We ran PBEsol+DMFT on TaNb2Ge6 in C222 and found that its electronic heat capacity coefficient γ is 11.007 mJ/(mol K²).
We ran PBEsol+DMFT on FeAuSb4 in P2/m (-1.5% biaxial strain in the (001) plane) and found that its electronic heat capacity coefficient γ is 9.468 mJ/(mol K²).
We ran PBEsol+DMFT on AlRhIrTa in R3m, No. 160 and found that its electronic heat capacity coefficient γ is 6.104 mJ/(mol K²).
When Al4FeY in Pmma, No. 51 is calculated with PBEsol+DMFT, the electronic heat capacity coefficient γ is 8.280 mJ/(mol K²).
When L12 Ni3Pt in Pm-3m, No. 221 is calculated with PBEsol+DMFT, the electronic heat capacity coefficient γ is 41.00 mJ/(mol K²).
We ran PBEsol+DMFT on monoclinic Ni3Se4 and found that its electronic heat capacity coefficient γ is 10.591 mJ/(mol K²).
We ran PBEsol+DMFT on a sheet of Ti2CF2 in P-3m1 (2 layers) and found that its electronic heat capacity coefficient γ is 6.300 mJ/(mol K²).
When HfNbSe2Te2 in P-3m1 (on the lattice of HfTiSe2Te2) is calculated with PBEsol+DMFT, the electronic heat capacity coefficient γ is 11.004 mJ/(mol K²).
When ordered Co4Sn0.5Ge0.5 in C2/m, No. 12 is calculated with PBEsol+DMFT, the electronic heat capacity coefficient γ is 64.95 mJ/(mol K²).
When GaIr5NiFe5 in P1, No. 1 is calculated with PBEsol+DMFT (remark: not the ground state), the electronic heat capacity coefficient γ is 125.6 mJ/(mol K²).
We ran PBEsol+DMFT on AgRu2Co in P4/mmm, No. 123 (using the CoRu2Cu cell parameters) and found that its electronic heat capacity coefficient γ is 22.588 mJ/(mol K²).
We ran PBEsol+DMFT on FeB-type TiB and found that its electronic heat capacity coefficient γ is 2.682 mJ/(mol K²). When TiB (Pnma) is measured, the Sommerfeld coefficient is 2.96 mJ/(mol K²).